When Ni1 Pd1 Si2 in Pmn2₁ is calculated with r2SCAN, the cell volume is 107.3 Å³ and the number of atoms in the cell is 8.
When Mn1 O4 Pr1 in I4₁/amd is calculated with r2SCAN+rVV10, the cell volume is 345.6 Å³, the number of atoms in the cell is 24 and the volume per atom is 14.40 Å³.
When Al1 B1 Ga2 P4 in Pm is calculated with PBE, the unit cell volume is 146.7 Å³ and the number of atoms in the cell is 8.
When B1 In1 N2 in P-4m2 is calculated with PBE, the unit cell volume (4 atoms) is 40.75 Å³.
When Ag2 Pd5 Pt1 in P2/m is calculated with PET-OMAD-S (machine-learned potential), the unit-cell volume (8 atoms) is 120.2 Å³.
When fcc elemental silver is calculated with vdW-DF-cx, the cell volume is 67.16 Å³ and the number of atoms in the cell is 4.
We ran MS-B86bl on GaB4As2P2Sb in P1 and found that its conventional cell volume (10 atoms) is 153.0 Å³.
When Al4 C1 Cl6 O1 in R3m is calculated with r2SCAN+D3(BJ), the cell volume V (hexagonal axes) is 934.1 Å³ and the number of atoms in the cell is 36.
We ran r2SCAN on Al1 Cu4 Ni4 in I4/mmm and found that its volume of the unit cell is 199.8 Å³, its number of atoms in the cell is 18 and its volume per atom is 11.10 Å³.
We ran r2SCAN+rVV10 on I1 Rh1 Te1 in P3m1 and found that its unit-cell volume is 83.25 Å³, its number of formula units Z is 1 and its volume per atom is 27.75 Å³.
We ran r2SCAN on Co2 Ge1 Li1 in Fm-3m and found that its cell volume V (16 atoms) is 172.3 Å³.
We ran r2SCAN on MgGa8 in I4/mmm and found that its volume of the unit cell (18 atoms) is 322.4 Å³.
We ran GFN1-xTB (tight binding) on Al1 As5 Ga4 in I-4 and found that its unit cell volume is 470.6 Å³, its number of formula units Z is 2 and its volume per atom is 23.53 Å³.
We ran PBE on S1 Se1 Te1 Zn3 in P3m1 and found that its volume of the conventional unit cell is 145.1 Å³ and its number of formula units Z is 1.
We ran r2SCAN on Mo1 Ta1 V1 in Imma and found that its unit cell volume is 191.0 Å³, its number of formula units Z is 4 and its volume per atom is 15.92 Å³.
When Sn1 Ti2 in P6₃/mmc is calculated with HSE12, the unit cell volume is 106.9 Å³ and the number of atoms in the cell is 6.
When L11 PtCu is calculated with MACE-MPA-0 (machine-learned potential), the unit cell volume (hexagonal axes, Z = 3) is 83.93 Å³ and the volume per atom is 13.99 Å³.
When Ni1 Sr2 in C2/m is calculated with r2SCAN+rVV10, the unit cell volume is 439.1 Å³ and the number of atoms in the cell is 12.
We ran r2SCAN on Hg1 Mg4 O6 Zn1 in C2/m and found that its volume of the conventional unit cell is 246.6 Å³ and its number of atoms in the cell is 24.
When B1 Ga3 In1 Sb5 in R3m is calculated with r2SCAN, the volume of the conventional unit cell (hexagonal axes, Z = 3) is 837.0 Å³.
We ran SCAN+rVV10 on fluorite-type chromium(IV) oxide and found that its unit cell volume is 101.2 Å³, its number of formula units Z is 4 and its volume per atom is 8.435 Å³.
When Th(PO2Cl2)(PO4) in P21/c is calculated with r2SCAN+rVV10, the unit cell volume (44 atoms) is 726.4 Å³.
We ran PBEsol on Al5 Co3 Ge1 Ir3 in Cmm2 and found that its unit cell volume (24 atoms) is 299.0 Å³.
When As2 O6 Pb1 in P-31m is calculated with r2SCAN, the unit-cell volume (9 atoms) is 114.5 Å³ and the volume per atom is 12.72 Å³.